First-principles data

compound, space group, functional, result
NiTi5N3, "P4/mmm, #123", DFT (r2SCAN), crystallographic density D_x 5.53 g/cm^3; cohesive energy E_c 6.11 eV per atom; density of states at the Fermi level 0.68 per eV per atom
Ca2YH2F5, "Imm2, #44", DFT (r2SCAN), crystallographic density D_x 3.71 g/cm^3; ΔE vs. competing phases 137 meV/atom; cohesive energy E_c 4.93 eV per atom
NaAuSi, "Imma, #74", r2SCAN+rVV10, crystallographic density D_x 6.23 g/cm^3; cohesive energy E_c 3.39 eV per atom; density of states at the Fermi level 0.131 per eV per atom
Na2Ni2TiO5, "Pm, #6", r2SCAN+U, crystallographic density D_x 4.69 g/cm^3; ΔE vs. competing phases 56 meV/atom